Calculated properties

- bixbyite In2O3, Ga on the In site next to F on the O site: HSE06 hybrid DFT (remark: shallow levels aren't counted) q (only stable state) 1 e